Simulation summary

Sr2Rh2Zn3 in C2/m was studied in r2SCAN, where its highest phonon energy ħω_max equals 28 meV.
Within r2SCAN, Ti2Ir2PdCuAl2 in P-4m2 is found to have a Pd quadrupolar coupling magnitude of 9.72 MHz, a maximum palladium nuclear quadrupole resonance (NQR) frequency of 2.92 MHz, an EFG tensor eigenvalue V_zz for Cu of -0.80 ×10²¹ V/m², a (V_xx − V_yy)/V_zz at the Cu site of 0.00, a Cu quadrupolar coupling magnitude of 4.26 MHz and a maximum copper nuclear quadrupole resonance (NQR) frequency of 2.13 MHz.
Nb3VS6 in P6322 was studied in r2SCAN, where its per-axis rms displacement of Nb atoms from equilibrium at 0 K equals 0.032 Å, its per-axis rms displacement of V atoms from equilibrium at 0 K equals 0.040 Å and its per-axis rms displacement of S atoms from equilibrium at 0 K equals 0.044 Å.
Within r2SCAN, Cs2Hg5 in C2/m is found to have a DOS at E_F with SOC of 0.43 per eV per atom.
A N dopant on an O site in BaAlNbO5 in C2/c (Wyckoff position 4e at (0, 0.06, 0.25)) was studied in r2SCAN with HSE06 band edges, where its unpaired-electron count n_unp at a net charge of +3 equals 2, its unpaired-electron count n_unp at a net charge of +2 equals 1, its unpaired-electron count n_unp at a net charge of +1 equals 0.00 and its unpaired-electron count n_unp at a net charge of -1 equals 0.00.
Within r2SCAN, Ce3B2N4 in Immm is found to have an EFG tensor eigenvalue V_zz for B of 1.76 ×10²¹ V/m², a (V_xx − V_yy)/V_zz at the B site of 0.24, a B quadrupolar coupling magnitude of 1.73 MHz, a maximum boron nuclear quadrupole resonance (NQR) frequency of 0.874 MHz, an EFG tensor eigenvalue V_zz for N of 1.76 ×10²¹ V/m² and a (V_xx − V_yy)/V_zz at the N site of 0.58.
Within r2SCAN, KGd(CO3)F2 in Fddd is found to have a total magnetic moment per atom of 0.9 μB per atom.
Within HSE06+SOC, GaGeS in R-3m is found to have an intrinsic thermopower at 600 K with a scattering rate proportional to the density of states of -479 μV/K and an intrinsic thermopower at 900 K with a scattering rate proportional to the density of states of -328 μV/K.
FeNi3(100) grown on BaTe(100) was studied in r2SCAN+rVV10, where its closest atomic contact across the interface equals 2.69 Å and its interface dipole barrier equals 2.16 eV.
Within r2SCAN, Ti4NbCo in C2/m is found to have a N(E_F) of 1.09 per eV per atom.
Hf2AlC in R-3m was studied in r2SCAN, where its EFG tensor eigenvalue V_zz for Hf equals 10.2 ×10²¹ V/m², its (V_xx − V_yy)/V_zz at the Hf site equals 0.00, its Hf quadrupolar coupling magnitude equals 833 MHz, its maximum hafnium nuclear quadrupole resonance (NQR) frequency equals 178 MHz, its EFG tensor eigenvalue V_zz for Al equals -5.49 ×10²¹ V/m² and its (V_xx − V_yy)/V_zz at the Al site equals 0.00.
Fe2PtPd in P4/mmm (+2.4% biaxial strain in the (001) plane) was studied in EAM (force field), where its lowest ω_opt(Γ) (< 0 if imaginary) equals 117.4 cm-1.
Within r2SCAN+U, Mg14CoMnO16 in P4/mmm is found to have a gravimetric heat capacity at constant volume (298 K) of 0.843 J/(g K).
Within r2SCAN, Y3Mg2Cu7 in R-3m is found to have a N_4d(E_F) of Y in states/(eV·Y atom) of 1.24 and a N_3d(E_F) of Cu in states/(eV·Cu atom) of 0.12.
Cr2InAs3 in P-3m1 was studied in r2SCAN+rVV10, where its mean atomic volume equals 19 Å³/atom.
monoclinic cerium orthoniobate was studied in r2SCAN+U, where its average phonon frequency of the Ce atoms equals 133 cm-1, its average phonon frequency of the Nb atoms equals 260 cm-1 and its average phonon frequency of the O atoms equals 412 cm-1.